First-principles data

## K3(CO3)F (R-3c)
r²SCAN results
conventional cell volume (hexagonal axes): 768.5 Å³
number of atoms in the cell: 48

## Si4TeS7 (P1)
rev-vdW-DF2 results
conventional cell volume: 310.2 Å³
number of formula units Z: 1

## AlGaAsSb (Pm)
PBE results
conventional cell volume: 215.0 Å³
number of formula units Z: 2

## hcp Ge (P6_3/mmc)
LDA results
conventional cell volume: 36.32 Å³
number of atoms in the cell: 2

## ordered Al1.5In0.5Ge2O7 (R-3m)
MACE-MPA-0 (machine-learned potential) results
conventional cell volume (hexagonal axes): 648.5 Å³
number of atoms in the cell: 66

## C10H10Cl4N2Pt (C2/m)
r2SCAN+rVV10+SOC results
conventional cell volume (Z = 2): 612.6 Å³

## EuMnH5 (Pnma)
r²SCAN results
conventional cell volume: 242.5 Å³
number of atoms in the cell: 28

## Ti2PtSiGe (Pmc21)
r²SCAN results
conventional cell volume (10 atoms): 152.1 Å³

## RbSiH5 (Ima2)
r²SCAN results
conventional cell volume: 378.0 Å³
number of atoms in the cell: 28
volume per atom: 13.50 Å³

## TaMo7 (C2/m)
LDA results
conventional cell volume: 243.8 Å³
number of formula units Z: 2

## Au2SnSb (Fd-3m)
r²SCAN results
conventional cell volume (Z = 16): 1478 Å³

## K2BaNpF8 (I-4m2)
r²SCAN results
conventional cell volume (Z = 2): 421.0 Å³

## LaY3P4 (C2/m)
r2SCAN+rVV10 results
conventional cell volume (Z = 2): 383.4 Å³

## CuNi2(CN)3 (Cmc2_1)
PBEsol results
conventional cell volume (Z = 4): 385.2 Å³
volume per atom: 10.70 Å³

## beta-Fe2O(PO4) (I41/amd)
HSE06 results
conventional cell volume: 358.4 Å³
number of formula units Z: 4

## MnCu3N (P4/mmm)
SevenNet-l3i5 (machine-learned potential) results
remark: not the ground state
conventional cell volume: 57.24 Å³
number of atoms in the cell: 5

## NiCuZn (Imm2)
PBEsol results
conventional cell volume (Z = 2): 68.82 Å³

## zinc-blende CdS
AM05 results
conventional cell volume (8 atoms): 202.6 Å³
volume per atom: 25.32 Å³

## Rb4I3Cl (Pm-3m)
PET-OMAD-S (machine-learned potential) results
conventional cell volume: 365.7 Å³
number of formula units Z: 1

## InPuF6 (Fm-3m)
r2SCAN+U results
conventional cell volume: 667.2 Å³
number of formula units Z: 4

## TiZnGa2 (P4/mmm)
PBE results
conventional cell volume: 61.31 Å³
number of formula units Z: 1

## InAs3Te6 (Cm)
HSEsol results
conventional cell volume (20 atoms): 572.4 Å³

## AgAl (Fd-3m)
PET-OMat-S (machine-learned potential) results
conventional cell volume (Z = 16): 538.3 Å³

## L12 MnPd3 (Pm-3m)
MACE-MPA-0 (machine-learned potential) results
conventional cell volume: 61.59 Å³
number of formula units Z: 1
volume per atom: 15.40 Å³

## Ca2Pb (Fm-3m)
r²SCAN results
conventional cell volume (12 atoms): 437.0 Å³
volume per atom: 36.42 Å³

## orthorhombic SnSe (Pnma)
LDA results
conventional cell volume (8 atoms): 205.2 Å³
volume per atom: 25.65 Å³

## HfH2Se2 (C2/m)
HSE06 results
conventional cell volume (10 atoms): 252.9 Å³

## YScAlN3 (P3m1)
PBEsol results
conventional cell volume (6 atoms): 67.48 Å³

## CsCl-type KF
r²SCAN results
conventional cell volume (Z = 1): 32.12 Å³

## CuHgSeBr (Pmma)
r2SCAN+D4 results
conventional cell volume: 410.2 Å³
number of formula units Z: 4

## TiSnF8 (Cmmm)
LDA results
conventional cell volume (Z = 2): 232.9 Å³

## rock-salt CsBr (Fm-3m)
PBE results
conventional cell volume (8 atoms): 404.2 Å³